Rb$_{4}$Sr$_{3}$UO$_{8}$ [R$\bar{3}$m] was studied in r²SCAN, where its unit cell volume (hexagonal axes) equals 912.0 Å³ and its number of atoms in the cell equals 48.

alpha-chromium(III) oxide was studied in r²SCAN+U+rVV10, where its unit cell volume (hexagonal axes) equals 289.2 Å³ and its number of atoms in the cell equals 30.

Within r²SCAN, TiV$_{3}$Pt$_{8}$ [Amm2] is found to have a unit cell volume of 355.4 Å³ and a number of formula units Z of 2.

CdMn$_{2}$Br$_{6}$ [P$\bar{3}$1m] was studied in r²SCAN+U+rVV10, where its unit cell volume equals 247.8 Å³, its number of atoms in the cell equals 9 and its volume per atom equals 27.53 Å³.

MgTa$_{3}$B$_{8}$ [P6/mmm] was studied in r²SCAN+SOC, where its unit cell volume (12 atoms) equals 110.8 Å³.

GdAuO$_{3}$ [Pbcm] was studied in r²SCAN, where its unit cell volume equals 275.4 Å³ and its number of atoms in the cell equals 20.

silicon-III was studied in LC-ωPBE, where its unit cell volume (16 atoms) equals 283.5 Å³ and its volume per atom equals 17.72 Å³.

Within GGA-PBEsol, InAl5As6 [C2] is found to have a unit cell volume (Z = 2) of 566.8 Å³ and a volume per atom of 23.62 Å³.

Within GGA-PBEsol, Ba$_{2}$La$_{2}$Zr$_{3}$TiN$_{10}$ [I4mm] is found to have a unit cell volume (36 atoms) of 554.3 Å³.

Within GFN1-xTB (tight binding), C2GeSi [P3m1] is found to have a unit cell volume (8 atoms) of 101.1 Å³.

Within r²SCAN, ScHfO [P4/nmm] is found to have a unit cell volume of 89.29 Å³, a number of formula units Z of 2 and a volume per atom of 14.88 Å³.

body-centered cubic gold was studied in GGA-PBE, where its unit cell volume (2 atoms) equals 35.90 Å³ and its volume per atom equals 17.95 Å³.

Na2CdSnBr6 [R3] was studied in GGA-PBEsol, where its unit cell volume (hexagonal axes, Z = 3) equals 906.4 Å³.

Ge3Sb2S3Te3 [Cm] was studied in SevenNet-l3i5 (machine-learned potential), where its unit cell volume equals 630.2 Å³ and its number of atoms in the cell equals 22.

YAgCu [I4mm] was studied in HSE12s, where its unit cell volume equals 120.3 Å³ and its number of atoms in the cell equals 6.

Within r²SCAN+rVV10, Tl$_{3}$OBr [P6$_{3}$/mmc] is found to have a unit cell volume (Z = 2) of 265.1 Å³.